{"formula": "BaLuCuAlO₅", "sg": "P4mm, No. 99", "xc": "PBEsol", "cell volume V [Å³]": 108.7, "number of atoms in the cell": 9}
{"formula": "MgZrPt intermetallic", "sg": "P6̄2m, No. 189", "xc": "PBEsol", "cell volume V (Z = 3) [Å³]": 166.4}